When Pt$_{2}$CdSi in Pmmn is calculated with r²SCAN, the reflectance (450 nm) is 52 %, the reflectance (550 nm) is 52 %, the reflectance (633 nm) is 51 % and the reflectance (650 nm) is 52 %. When Sr$_{2}$Ni$_{5}$Ge$_{4}$ in C2/m is calculated with r²SCAN, the reflectance (450 nm) is 37 %, the reflectance (550 nm) is 50 %, the reflectance (633 nm) is 53 % and the reflectance (650 nm) is 54 %. When SrEuAu$_{2}$Sb$_{2}$ in P$\bar{3}$m1 is calculated with r2SCAN+rVV10, the reflectance (450 nm) is 47 %, the reflectance (550 nm) is 53 %, the reflectance (633 nm) is 51 % and the reflectance (650 nm) is 49 %. We ran r²SCAN on CaYPd$_{5}$Si$_{2}$ in P4/mmm and found that its reflectance (450 nm) is 48 %, its reflectance (550 nm) is 60 %, its reflectance (633 nm) is 66 % and its reflectance (650 nm) is 66 %.